Computed values

With r²SCAN, we obtain for HgZnS2 (Pna21) an E_hull of 22 meV/atom, a crystal binding energy relative to isolated atoms of 2.55 eV per atom, a D_calc of 6.09 g/cm3 and a DFT+SOC formation energy of -0.596 eV per atom. With r²SCAN, we obtain for Ni4MnSb (C2/m) an elastic stiffness C11 of 268 GPa, an elastic stiffness C12 of 146 GPa, an elastic stiffness C13 of 111 GPa, an elastic stiffness C22 of 229 GPa, an elastic stiffness C23 of 133 GPa and an elastic stiffness C33 of 234 GPa. Experiment gives Ti2MgO5 (Cmcm) a band gap of 3.4 eV (pseudobrookite). Calculations on Ti2MgO5 (Cmcm) with r²SCAN yield a calculated bandgap energy of 3.2 eV. With r²SCAN+rVV10, we obtain for CH3OSCl (P21/c) a 2p orbital population per C atom (occupied states) of 3.4, a band center ε_2p − E_VBM of occupied C states of -4.88 eV, a 1s orbital population per H atom (occupied states) of 0.6, a band center ε_1s − E_VBM of occupied H states of -5.35 eV, a 2p orbital population per O atom (occupied states) of 4.7 and a band center ε_2p − E_VBM of occupied O states of -3.40 eV. Calculations on PtNiV6 (Pm-3) with PBEsol (remark: without LO-TO splitting) yield a highest optical phonon frequency at Γ of 313 cm^-1. With r²SCAN+rVV10, we obtain for the Mo(111)/single-layer Sb2Te3 junction (remark: the sheet didn't stay whole) a work of adhesion W_adh for rigid separation of 2.41 J/m^2, an interfacial separation d_int of 1.77 Å, a work function Φ of the contact of 3.99 eV and a change in E_vac after adding the 2D layer of 0.164 eV. Calculations on SnCo2Ti2 (R-3m) with r²SCAN yield a volume scaling exponent of the magnetic moment of 2.18 and a B of 136 GPa. Calculations on Mn3Ti2Si (P63/mmc) with r²SCAN with spin–orbit coupling yield an orbital magnetic moment of titanium with spins along c of -0.007 μB. As measured, Be0.6Zn0.4O (alloy, wurtzite, P63mc) has a band gap of 5.01 eV. With vdW-DF2, we obtain for Zn2Be3O5 (R3m) a calculated bandgap energy of 1.7 eV. Calculations on ordered Mg0.75Cd0.125Zn0.125O (P4/mmm) with r²SCAN shifted to the HSE06 gap yield a long-wavelength refractive index of 1.81, an optical permittivity ε_opt of 3.27, a real refractive index (589 nm) of 1.84, a Δn (long-wavelength limit) of 0.006, a birefringence (λ = 589 nm) of 0.007 and an Abbe's number of 44. Calculations on SrO2 (I4/mmm) with r²SCAN, of the electrons alone, at long wavelengths yield a linear birefringence of 0.082 and a n of 1.761. Calculations on TlMnTiS3 (Cmcm) with r²SCAN yield a ħω_p of 1.73 eV, an RMS Fermi velocity of 2.97 ×10⁵ m/s, a ρ0 × λ of 51.6 ×10⁻¹⁶ Ω m², a lowest free-carrier plasma energy of 0.27 eV, a highest plasma frequency ωp in any direction of 2.62 eV and a product of bulk resistivity and mean free path (ρ0λ) along the optimal axis of 23.5 ×10⁻¹⁶ Ω m². Calculations on TlRhRuTi (F-43m) with WC yield a density of electronic states g(E) within roughly 0.2 eV on either side of the Fermi level of 0.198 states/eV per atom and a mean Fermi speed of 3.364 10⁵ m/s. Calculations on a N-for-O substitution in LiNbO3-type SnZnO3 (R3c) (growth conditions giving the lowest defect formation energy) with r²SCAN with HSE06 band edges yield a formation energy ΔEf with the Fermi level at the center of the bandgap of 2.78 eV. With HSE06, we obtain for NbGdSrBaO6 (P21) a calculated bandgap energy of 4.6 eV. With PBEsol with spin–orbit coupling, we obtain for Pt3CaP (P4/nmm) a resistivity ρ at 300 K of 68 μΩ cm.